First-principles data

When Sr on C's site in 4H-SiC in P63mc (site 2a at 0 0 0.19) is calculated with DD-RSH-CAM (remark: further charges may be stable), the zero phonon line (hole capture at charge +2) is 1.69 eV, the relaxation energy (hole capture at charge +2) is 0.27 eV, the mean phonon energy (hole capture at charge +2) is 86 meV, the lower bound on the Huang Rhys factor (hole capture at charge +2) is 3.1, the classical barrier to nonradiative capture (hole capture at charge +2) is 1.88 eV and the emission peak if radiative (hole capture at charge +2) is 1.42 eV.

We ran DD-r²SCANH with spin-orbit coupling on YBiO4 in P2/c, #13 and found that its calculated band gap is 2.66 eV.

When Fe7Pb in I4/mmm, #139 is calculated with EAM (force field), the elastic constant C44 is 72.93 GPa, the Poisson's ratio (Hill average) is 0.336, the longitudinal speed of sound in a polycrystal is 4.835 km/s, the transverse speed of sound in a polycrystal is 2.402 km/s and the elastic Debye temperature is 334.9 K.

We ran LDA on MgNbPt2 in P4/mmm and found that its shear modulus (Hill average) is 104.2 GPa, its Young's modulus (Hill average) is 266.2 GPa, its elastic constant C11 is 357.8 GPa, its elastic constant C12 is 90.41 GPa, its elastic constant C13 is 155.6 GPa and its elastic constant C33 is 276.3 GPa.

When CaY2Cu6 in P6/mmm, #191 is calculated with r²SCAN, the colour CIELAB (L*) is 83, the colour CIELAB (a*) is 7, the colour CIELAB (b*) is 14 and the colour CIELAB (C*) is 15.

When YVF6 in Fm-3m, #225 is calculated with r²SCAN+U, the shear modulus is 37.8 GPa, the Young's modulus is 99.8 GPa, the Poisson ratio is 0.32, the density is 3.03 g/cm³, the hydrostatic bulk modulus is 92.9 GPa and the universal anisotropy index is 6.6.

We ran HSE06 on Pb3ZnSe4 in P4/mmm, #123 and found that its mean electron mass is 0.35 m_e.

We ran r²SCAN on Sr2WO4S in P4/mbm, #127 and found that its net moment is 0.00 μB/atom.